{"formula": "Pd₂Ag₅Ga", "sg": "Pbam, #55", "xc": "r²SCAN", "ρ × λ (worst axis) [×10⁻¹⁶ Ω m²]": 19.5}